DFT results

According to r²SCAN, Ta3Nb2As4 (Cm, monoclinic) has a total spin moment of 0.00 μB/formula unit.
According to r²SCAN, BeAl2SiN4 (Pmn2_1, orthorhombic) has a total spin moment of 0.00 μB/formula unit.